According to r2SCAN meta-GGA, Li2IrGa in F-43m, no. 216 has a ħω_p of 6.74 eV, an rms band velocity at the Fermi level of 9.23 ×10⁵ m/s and a figure of merit ρ0λ of 10.1 ×10⁻¹⁶ Ω m².
According to HSE06 hybrid DFT, Na2AgNdI6 in R3, no. 146 (remark: 4f levels left out) has a computed band gap of 3.9 eV.
According to r2SCAN+rVV10, the tetragonal InGaSb2(100) [zincblende (110)]/cubic copper tantalum selenide (110) interface has a separation work of 0.595 J m-2, a shortest interatomic distance across the interface of 2.47 Å and an interface dipole potential step ΔV of 0.156 eV.
According to r2SCAN meta-GGA, a neutral vanadium vacancy (site 2 of 2) in V2CrGaO6 in R3, no. 146 (40-atom cell, chemical potentials of the pure elements) has a defect formation enthalpy ΔHf of 3.8 eV.
According to r2SCAN+rVV10 with HSE06 band edges, a S-on-As antisite defect in Cs3AsS4 in Pnma, no. 62 (at the defect's most favorable μ limit) has a formation energy ΔEf with the Fermi level at the center of the bandgap of 1.21 eV.
According to r2SCAN+D3(BJ), ordered In0.5Ga0.5O in P3m1, no. 156 (remark: without LO-TO splitting) has a highest optical phonon frequency at Γ of 501 cm-1.
At the GGA-PBEsol level, K2CaCl4 in I4/mmm shows a computed band gap of 4.8 eV.
At the r2SCAN+rVV10 and r2SCAN level, Sr2MgBiSb in Cmc2_1, no. 36 shows a frequency ω of the strongest infrared-active mode of 113 cm-1, an IR intensity of the most intense mode of 230 km/mol, a summed IR intensity ΣI_IR of 1049 km/mol and a maximum polar LO phonon wavenumber of 257 cm-1.
According to HSE06 hybrid DFT, Cd2SbCl in I-42d has a computed direct gap Eg^dir of 1.21 eV, a computed energy gap including spin-orbit interaction of 1.00 eV and a computed Eg^dir (with SOC) of 1.14 eV.
According to TPSSh, LiHg2AlSe4 in I-4 has a computed lowest direct bandgap of 1.686 eV.
At the r2SCAN meta-GGA level, NaCrTiO4 in Pmc2_1, no. 26 shows a density of 4.37 g cm⁻³ and an E_coh of 5.70 eV per atom.
At the r2SCAN meta-GGA level, Tb3ReO7 in Amm2, no. 38 shows a hole effective mass along the b axis of 9.1 m_0, a hole effective mass along the c axis of 18 m_0 and a m*h,a of 39 m_0.
At the r2SCAN+rVV10 level, Sb-121 Mossbauer data on Rb2SrInSb2 in Ibam, no. 72 shows a δIS (Sb, rel. to InSb) of 0.36 mm/s, a Sb quadrupole interaction eQV_zz of 10.07 mm/s, a principal EFG component Vzz at the Sb site of -23.0 ×10²¹ V/m² and a quadrupole asymmetry parameter for antimony of 0.95.
According to r2SCAN+rVV10, Cs5PaSe5 in C2, no. 5 has a principal EFG component Vzz at the Pa site of 49.6 ×10²¹ V/m² and a quadrupole asymmetry parameter for protactinium of 0.10.
According to r2SCAN+rVV10 and r2SCAN, ordered Mg0.75Zn0.25Te in P-43m, no. 215 has a position of the strongest Raman peak of 55 cm-1, an area percentage of the strongest Raman peak of 59, a scattering efficiency of the strongest Raman line of 55 ×10⁻⁹ per cm per sr, a total Raman scattering efficiency of 95 ×10⁻⁹ per cm per sr and a ⟨ε∞⟩ of 5.57.
At the r2SCAN meta-GGA level, Co2Rh9Pt in P4/mmm, no. 123 shows a maximum local spin magnetic moment μ_spin within a sphere of 2.27 μB.
At the DFT-LDA level, Ga4N3As(0 1 0) in Cm, no. 8 (5.0 Å slab) shows a computed band gap of 0.9 eV.
According to r2SCAN meta-GGA, Ce2N2S in P-3m1, no. 164 has a formation energy from the elements of -2.0 eV per atom.
At the r2SCAN+D3(BJ) level, SO2 in P4_2/mbc, no. 135 shows a lowest zone-centre optic mode frequency (negative when imaginary) of -38.26 cm-1.
At the r2SCAN meta-GGA level, AgZnPS4 in Pna2_1, no. 33 shows a maximum phonon frequency of 572 cm-1, a highest long-wavelength LO phonon frequency ωLO of 572 cm-1, an average phonon wavenumber of 235 cm-1, a Debye characteristic temperature from the first moment of the phonon spectrum of 451 K, a max. phononic bandgap width of 88 cm-1 and a zero-point energy of 43.7 meV atom⁻¹.
At the r2SCAN+U+rVV10 level, YFeAsO6 in P2_1/c, no. 14 (remark: the magnetic order is undecided) shows a site magnetic moment (max.) of 3.75 μB, a μ_0M_s of 0.06 T and a ferromagnetic stabilization energy relative to the lowest competing magnetic order of -167 meV per magnetic atom.
According to r2SCAN meta-GGA, Nb6MnGa in Pm-3, no. 200 has a Nb 4d projected DOS at the Fermi level (states/eV per Nb atom) of 0.67, a Mn 3d projected DOS at the Fermi level (states/eV per Mn atom) of 0.31, a Ga 4s projected DOS at the Fermi level (states/eV per Ga atom) of 0.028 and a Ga 4p projected DOS at the Fermi level (states/eV per Ga atom) of 0.12.
According to HSE06 with spin–orbit coupling, L12 ScAl3 has an intrinsic thermopower at 300 K with a scattering rate proportional to the density of states of -2 uV/K, an intrinsic thermopower at 600 K with a scattering rate proportional to the density of states of -1 uV/K and an intrinsic thermopower at 900 K with a scattering rate proportional to the density of states of 0 uV/K.
At the r2SCAN+rVV10 level, C22H26CdN4O6 in C2, no. 5 shows an E above hull of 134 meV atom⁻¹, an E_coh of 4.85 eV per atom and a density of 1.72 g cm⁻³.